Crystal  Space group  Theory  Remark  Result
Ru2CaBa3O9  P-3m1, no. 164  OFR2  -  unit cell volume 203.6 Å³; number of formula units Z 1
InLuSe2  Amm2, no. 38  SevenNet-0 (machine-learned potential)  doubtful: it relaxed to a cell whose proportions differ from the given one's by over 8%  unit cell volume 196.0 Å³; number of formula units Z 2
LaPbRbF6  Imm2, no. 44  r²SCAN+U  -  unit cell volume 323.1 Å³; number of formula units Z 2; volume per atom 17.95 Å³
rutile-type magnesium hydride  -  DFT (r2SCAN)  -  unit cell volume 59.84 Å³; number of atoms in the cell 6; volume per atom 9.974 Å³
scheelite-type lead molybdate  -  hybrid DFT (HSE06)  -  unit cell volume 363.1 Å³; number of atoms in the cell 24
cubic lithium sulfide  -  DFT-PBEsol  -  unit cell volume (Z = 4) 180.7 Å³
MoZrTa2P4  P3m1, no. 156  DFT (r2SCAN)  -  unit cell volume (8 atoms) 128.9 Å³
ZnCs3I5  Pnma, no. 62  r²SCAN+rVV10  -  unit cell volume (36 atoms) 1659 Å³
In2SSe2  Cc, no. 9  BEEF-vdW  -  unit cell volume (Z = 4) 619.6 Å³; volume per atom 30.98 Å³
Ga2MgGeO6  P-1, no. 2  DFT (r2SCAN)  -  unit cell volume (Z = 2) 213.2 Å³
Zr3N4 (zirconium(IV) nitride)  R-3m, no. 166  LAK  -  unit cell volume (hexagonal axes) 265.7 Å³; number of atoms in the cell 21
La2TeBr2  R-3m, no. 166  r²SCAN+rVV10  -  unit cell volume (hexagonal axes, Z = 3) 512.7 Å³
AgGaSe2  P-4m2  r²SCAN+D3(BJ)-ATM  -  unit cell volume (Z = 1) 98.04 Å³
TiMnO3  R3c  DFT-PBEsol  -  unit cell volume (hexagonal axes) 313.9 Å³; number of formula units Z 6; volume per atom 10.46 Å³
Ag2TlNaF6  P2_1/c, no. 14  r²SCAN+rVV10  -  unit cell volume 286.4 Å³; number of formula units Z 2
BiLaO2Cl2  P4/nmm, no. 129  DFT (r2SCAN)  -  unit cell volume 231.4 Å³; number of formula units Z 2
InCu2Ag3  P-6m2, no. 187  r²SCAN+SOC  -  unit cell volume (Z = 1) 98.32 Å³
wurtzite magnesium telluride  -  MACE-MPA-0 (machine-learned potential)  -  unit cell volume 137.9 Å³; number of formula units Z 2
VInI3  R3c, no. 161  r²SCAN+U+rVV10  -  unit cell volume (hexagonal axes, Z = 6) 1053 Å³
SnTi4GeO12  C222, no. 21  DFT-PBEsol  -  unit cell volume 712.7 Å³; number of atoms in the cell 36
Cu2Ag  Cmcm  MACE-MPA-0 (machine-learned potential)  -  unit cell volume 169.8 Å³; number of formula units Z 4
FeGa2S4 (iron thiogallate)  P-3m1, no. 164  r²SCAN+rVV10  -  unit cell volume (Z = 1) 139.9 Å³; volume per atom 19.98 Å³
Ni2PtMo6  P-3m1, no. 164  EAM (force field)  -  unit cell volume 140.7 Å³; number of formula units Z 1; volume per atom 15.63 Å³
HgCdSnSe3  P3m1, no. 156  DFT (r2SCAN)  -  unit cell volume 191.7 Å³; number of formula units Z 1
AlInCu2Te4  I-4, no. 82  BLYP+D3  -  unit cell volume 470.0 Å³; number of atoms in the cell 16
Ni4MgCa2Ge3  P-4m2, no. 115  DFT (r2SCAN)  -  unit cell volume (Z = 1) 165.5 Å³
SbSe2  C2/m, no. 12  PET-OMat-S+D3(BJ) (machine-learned potential)  -  unit cell volume 327.2 Å³; number of atoms in the cell 12
Al4Cd4LiNa3P8  P1, no. 1  DFT (r2SCAN)  -  unit cell volume 417.8 Å³; number of atoms in the cell 20; volume per atom 20.89 Å³
TiWSe4  P2/m  rVV10  -  unit cell volume 130.8 Å³; number of atoms in the cell 6; volume per atom 21.80 Å³
Pd4LaK  F-43m, no. 216  DFT (r2SCAN)  -  unit cell volume (24 atoms) 474.0 Å³
Zn2Pd3Mg3  Immm, no. 71  PET-MAD-S 1.6 (machine-learned potential)  -  unit cell volume (Z = 2) 246.5 Å³
Sn8PdNi  C222, no. 21  SevenNet-l3i5 (machine-learned potential)  -  unit cell volume 479.3 Å³; number of atoms in the cell 20